Calculated properties

Compound  Space group  Case  Method  γ_el [mJ/(mol K²)]
Br6KRh  No. 148  -  PBEsol+DMFT  24.800
tetragonal chromium monoboride (CrB)  -  -  PBEsol+DMFT  2.958
Co4Al3Si  P4/mmm  at 5 GPa  PBEsol+DMFT  21.288
CoSi2TaZr  No. 119  -  PBEsol+DMFT  25.430
Co4Cu5Pt  No. 156  -  PBEsol+DMFT  112.7
Cu5Ni7  P3m1  -  PBEsol+DMFT  135.8
FeNbP  No. 62  -  PBEsol+DMFT  2.334
Fe2MnNi  No. 123  +1.6% (001) biaxial strain  PBEsol+DMFT  46.44